First-principles data

- K2NiF4-type AlCaNdO4 [I4mm]: Boltzmann equation in the hybrid HSE06 relative coherence contribution to the lattice thermal conductivity at 300 K (BTE, HSE06) 8.23 %, κL anisotropy (max/min) at 300 K from the HSE06 phonon BTE 1.36, lowest principal lattice thermal conductivity κ_lat at T = 300 K with the HSE06 hybrid functional 5.47 W m⁻¹ K⁻¹, HSE06 mean relative line width of the phonon modes at 300 K from the Peierls-Boltzmann equation 2.98 %, mean phonon thermal conductivity at 300 K from Boltzmann transport with the HSE06 hybrid functional 6.77 W m⁻¹ K⁻¹
- tetragonal AlInP2 [P-4m2]: Boltzmann equation in the hybrid HSE06 relative coherence contribution to the lattice thermal conductivity at 300 K (BTE, HSE06) 0.15 %, κL anisotropy (max/min) at 300 K from the HSE06 phonon BTE 1.45, lowest principal lattice thermal conductivity κ_lat at T = 300 K with the HSE06 hybrid functional 30.3 W m⁻¹ K⁻¹, HSE06 mean relative line width of the phonon modes at 300 K from the Peierls-Boltzmann equation 0.54 %, mean phonon thermal conductivity at 300 K from Boltzmann transport with the HSE06 hybrid functional 39.47 W m⁻¹ K⁻¹
- monoclinic CaGe4O9 [C2]: Boltzmann equation in the hybrid HSE06 relative coherence contribution to the lattice thermal conductivity at 300 K (BTE, HSE06) 8.70 %, κL anisotropy (max/min) at 300 K from the HSE06 phonon BTE 2.48, LTC in the most thermally resistive direction at 300 K from the phonon Boltzmann equation at the HSE06 level 3.14 W m⁻¹ K⁻¹, HSE06 mean relative line width of the phonon modes at 300 K from the Peierls-Boltzmann equation 1.87 %, directionally averaged HSE06 κL at 300 K 4.7 W m⁻¹ K⁻¹
- Sn3Te4 [R-3m]: Boltzmann equation in the hybrid HSE06+D3 relative coherence contribution to the lattice thermal conductivity at 300 K (BTE, HSE06) 4.68 %, HSE06 mean relative line width of the phonon modes at 300 K from the Peierls-Boltzmann equation 1.54 %
- CuAu-type As2GaIn: Boltzmann equation in the hybrid HSE06 relative coherence contribution to the lattice thermal conductivity at 300 K (BTE, HSE06) 0.22 %, κL anisotropy (max/min) at 300 K from the HSE06 phonon BTE 1.17, LTC in the most thermally resistive direction at 300 K from the phonon Boltzmann equation at the HSE06 level 19.96 W m⁻¹ K⁻¹, HSE06 mean relative line width of the phonon modes at 300 K from the Peierls-Boltzmann equation 0.79 %, directionally averaged HSE06 κL at 300 K 22.2 W m⁻¹ K⁻¹ [expt.: In0.5Ga0.5As (alloy, F-43m): thermal conductivity 0.05 W/(cm K) (polycrystal, lattice part, minimum of the alloy series)]
- cubic Ge3P4 [P-43m]: Boltzmann equation in the hybrid HSE06 relative coherence contribution to the lattice thermal conductivity at 300 K (BTE, HSE06) 0.54 %, κL anisotropy (max/min) at 300 K from the HSE06 phonon BTE 1.00, LTC in the most thermally resistive direction at 300 K from the phonon Boltzmann equation at the HSE06 level 24.71 W m⁻¹ K⁻¹, HSE06 mean relative line width of the phonon modes at 300 K from the Peierls-Boltzmann equation 0.28 %, mean phonon thermal conductivity at 300 K from Boltzmann transport with the HSE06 hybrid functional 24.71 W m⁻¹ K⁻¹, orientation-averaged phonon thermal conductivity at 300 K for a crystallite size of 20 nm, calculated with the HSE06 hybrid functional 5.27 W m⁻¹ K⁻¹
- tetragonal CaMnSi [P4/nmm]: Boltzmann equation in the hybrid HSE06 relative coherence contribution to the lattice thermal conductivity at 300 K (BTE, HSE06) 1.42 %, mean fractional phonon linewidth ⟨Γ/ω⟩ at T = 300 K from HSE06 1.0 %
- AgBTeS [Cc]: Boltzmann equation in the hybrid HSE06 relative coherence contribution to the lattice thermal conductivity at 300 K (BTE, HSE06) 14.41 %, κL anisotropy (max/min) at 300 K from the HSE06 phonon BTE 1.86, LTC in the most thermally resistive direction at 300 K from the phonon Boltzmann equation at the HSE06 level 0.68 W m⁻¹ K⁻¹, HSE06 mean relative line width of the phonon modes at 300 K from the Peierls-Boltzmann equation 5.29 %, directionally averaged HSE06 κL at 300 K 0.956 W m⁻¹ K⁻¹